## ZrCs₂O₃ (Cmcm)
G0W0 from r2SCAN (with r2SCAN's spin-orbit coupling added) results
calculated least direct gap by G0W0 with spin-orbit coupling: 6.09 eV
calculated excess of the least direct gap over the band gap by G0W0 with spin-orbit coupling: 0.00 eV

## PaLaO₄ (R3̄m)
r2SCAN results
density: 8.48 g/cm³
cohesive energy: 7.60 eV/atom

## Sr₃GeNb₂O₁₀ (Cmcm)
r2SCAN results
volume: 12.9 Å³/atom

## MgCl₂O₄ (C2/m)
r2SCAN results
electronic permittivity: 2.83

## FeSn2 (I4/mcm)
PBE results
density: 8.48 g/cm³
energy above competing phases: 14 meV/atom
cohesive energy: 3.74 eV/atom
states at Fermi level: 0.28 per eV per atom

## CuNa₂KO₂ (I4mm), at a pressure of 12 GPa
PBEsol results
remark: doubtful
hole mass (harmonic mean over directions): 2.219 m_e

## ZnBeS₂ (P3m1), +1.5% isotropic strain within the (0001) plane
GW (G0W0 from PBE) results
calculated band gap: 4.50 eV

## NaBe2F5 (C2)
HSE06 results
calculated band gap: 9.21 eV

## Ag₂BaS₂ (P3̄m1)
r2SCAN results
electronic permittivity: 6.42
lowest optical vibration at Γ: 52 cm⁻¹
highest vibration at Γ, with the longitudinal shift: 255 cm⁻¹
mean frequency of the polar vibrations: 119 cm⁻¹

## MgGeN₂ (P3m1)
PBE results
lattice constant a: 3.244 Å
lattice constant c: 5.411 Å
density: 4.207 g/cm³
mean distance to the nearest neighbour: 1.893 Å
shortest distance between two atoms: 1.775 Å
measured: MgGeN2 (Pna21): density = 4.41 g/cm³ (X-ray density, X-ray powder diffraction)

## AlGa₂Mg₃B₆ (P3m1)
r2SCAN results
magnetic moment: 0.00 μB/atom

## VO (C2/m), transition: Néel
PBE+U linear response, Monte Carlo results
Néel temperature by linear response: 724 K